Computed values

SrMg₂₂Ga₆ intermetallic (space group Fm-3m, no. 225) was studied in r2SCAN, where its states at the Fermi level per eV per atom of its element (Sr 4d) equals 0.87, its states at the Fermi level per eV per atom of its element (Ga 4s) equals 0.037 and its states at the Fermi level per eV per atom of its element (Ga 4p) equals 0.41. Within r2SCAN, Ni₃Al/β-Ga₂O₃(001) is found to have an interface energy of 0.51 J/m². BaAu₂ intermetallic (space group P6/mmm, no. 191) was studied in HSE06, where its lowest optical phonon at the zone centre (negative if imaginary) equals 48.51 cm⁻¹. Within HSE06, the (110) surface of GaVO4 (space group Cmcm) (13.8 Å film) is found to have a surface energy of 2.12 J/m2. Ag₉Li intermetallic (space group Pmmm, no. 47) was studied in PBEsol (remark: doubtful: the k-mesh, or the interpolation on it, may be too coarse), where its density of states within about 0.2 eV of the Fermi level equals 0.270 states/eV per atom. CaV2Ga4 (space group I4/mmm) was studied in r2SCAN, where its mean Bader charge (Ca) equals 1.31 e, its mean Bader charge (V) equals 0.66 e and its mean Bader charge (Ga) equals -0.66 e. Within r2SCAN with HSE06 band edges, interstitial Mg in Mg3(BO3)2 (space group Pnnm) (remark: further charges may be stable) is found to have a transition level above valence band (+2/0) of 5.19 eV and a transition level below conduction band (+2/0) of 2.08 eV. Within r2SCAN+rVV10, a (100)-oriented surface of tellurium dioxide (space group C2/c, no. 15) (terminated by O over Te) is found to have an empty surface states below conduction bottom of 0.10 eV and a tensile surface stress averaged over directions of 0.0 N/m. Within r2SCAN, Ba₄FFeHfMnO₁₁Ta (space group P4₂/mmc, no. 131) is found to have a volume of 13.6 Å³/atom. C₆H₁₂CuN₂O₈ (space group Fdd2, no. 43) was studied in r2SCAN+rVV10, where its energy above hull equals 82 meV/atom, its cohesive energy equals 4.59 eV/atom and its density equals 2.04 g/cm³. Al₃PSb₂ (space group P3m1, no. 156) was studied in PBEsol, where its lowest optical phonon at the zone centre (negative if imaginary) equals 33.13 cm⁻¹. Within r2SCAN, a (110)-oriented surface of ScZrRuFe intermetallic (space group F-43m, no. 216) (8.9 Å thick film) is found to have a density of states within about 0.2 eV of the Fermi level of 0.846 states/eV per atom, a spin polarisation near the Fermi level of -37.56 % and a largest spin moment on one atom of 2.525 μB. Within r2SCAN, ordered AuIn₀.₅Ga₁.₅ (space group P-1, no. 2) is found to have a nearest neighbours (Ga–Ga) of 2.44 Å, a nearest neighbours (Au–Ga) of 2.57 Å and a nearest neighbours (Au–In) of 2.83 Å. Li3RuO4 (space group P2/c) was studied in r2SCAN and HSE06, where its strongest infrared line equals 518 cm-1, its strongest infrared line's intensity equals 794 km/mol, its total infrared intensity equals 6748 km/mol and its highest polar longitudinal frequency equals 778 cm-1. Within r2SCAN, YPdPt₂Si₂ (yttrium palladium platinum silicide) (space group P-3m1, no. 164) is found to have a states at Fermi level with spin-orbit coupling of 0.27 per eV per atom. Within r2SCAN, a (10-11)-oriented surface of C14 Ir₂Mg is found to have a work function of 4.43 eV. Cs3CdTe3 (space group P-1) was studied in HSE06, where its calculated least direct gap equals 1.98 eV. ilmenite-type lithium tantalate was studied in r2SCAN, where its formation energy equals -2.89 eV/atom. As measured, LiTaO3 (hexagonal, R3c) has a formation enthalpy of -1419.2 kJ/mol, or -2.9418 eV/atom (298 K). A neutral vacant Al site in rhombohedral Al₈Mn₅ (3a site (0, 0, 0.54), Al-rich conditions) was studied in r2SCAN, where its formation energy equals 0.89 eV. Within r2SCAN+U, Cs₃Cd₂PuBr₉ (cesium cadmium plutonium bromide) (space group P-3m1, no. 164) is found to have a volume of 36.9 Å³/atom. Sc₂GaAlN₄ (scandium gallium aluminum nitride) (space group P2/m, no. 10) was studied in B3PW91, where its calculated smallest direct gap equals 2.610 eV. Within r2SCAN, Cs₃Ga₄Al₅ intermetallic (space group I-4m2, no. 119) is found to have a mean Bader basin volume (Cs) of 33.9 Å³, a mean Bader basin volume (Ga) of 29.5 Å³ and a mean Bader basin volume (Al) of 20.5 Å³. Within r2SCAN, Na₃GaRh₂O₆ (sodium gallium rhodium oxide) (space group C2/m, no. 12) is found to have a formation energy of -1.59 eV/atom. A neutral vacant N site in lanthanum tantalum oxynitride (space group Fmmm, no. 69) (Wyckoff position 8g (0.19, 0, 0), N-rich limit) was studied in r2SCAN (remark: Another defect let the crystal relax to a form that is 4 meV per atom lower, so the crystal is unstable at 0 K, and these numbers are for the undistorted form), where its formation energy equals 2.23 eV. Within r2SCAN+rVV10, Ca2GaBi4 (space group I4/mmm) is found to have a states at Fermi level with spin-orbit coupling of 0.39 per eV per atom. Fm-3m NaCl(100) on Cmc21 Ca3Ti2O7(100) was studied in r2SCAN+rVV10, where its work of separation equals 0.988 J/m², its shortest distance across equals 2.34 Å and its interface dipole equals 0.871 eV. Within r2SCAN+U, FeSc(AsO4)2 (space group I-4m2) (at 300 K) is found to have a median free path (heat carriers) of 5.5 nm, a median speed (heat carriers) of 2.9 km/s and a median lifetime (heat carriers) of 1.7 ps. Within r2SCAN+rVV10, KTlSnTe₂ (potassium thallium tin telluride) (space group C2/m, no. 12) is found to have a volume of 37.5 Å³/atom. Ca2CuInO3S (space group P4/nmm) was studied in MACE-MPA-0 (machine-learned potential), where its formation energy equals -1.84 eV/atom. KMg₄Sb₃ (potassium magnesium antimonide) (space group R-3m, no. 166) (+3% (0001) biaxial strain) was studied in optB88-vdW, where its energy relative to the unstrained cell equals 12.94 meV/atom and its mean in-plane stress, positive in tension equals 2.146 GPa. Within r2SCAN with HSE06 band edges, N vacancy in Mg4TiN4 (space group P-1) (site 2i at 0.34 0.32 0.53) is found to have an emission width at 300 K (electron capture at charge +2) of 0.43 eV. Within r2SCAN+rVV10, ordered ZnTe₀.₂₅S₀.₇₅ (space group Pmn2₁, no. 31) is found to have a density of 4.73 g/cm³, an energy above competing phases of 35 meV/atom and a cohesive energy of 3.14 eV/atom.